Na₃POS₃ [Cmc2₁]
functional: r²SCAN
remark: signs depend on the cell's orientation
piezoelectric stress constant (e15): 0.13 C m⁻²
piezoelectric stress constant (e24): 0.13 C m⁻²
piezoelectric stress constant (e31): 0.18 C m⁻²
piezoelectric stress constant (e32): 0.15 C m⁻²
piezoelectric stress constant (e33): -0.34 C m⁻²

ZnIn₃AsTe₄ [P1]
functional: r2SCAN+rVV10 and r2SCAN
remark: signs depend on the cell's orientation
piezoelectric stress constant (e11): 0.00 C m⁻²
piezoelectric stress constant (e12): -0.07 C m⁻²
piezoelectric stress constant (e13): 0.09 C m⁻²
piezoelectric stress constant (e14): 0.06 C m⁻²
piezoelectric stress constant (e15): 0.03 C m⁻²
piezoelectric stress constant (e16): -0.02 C m⁻²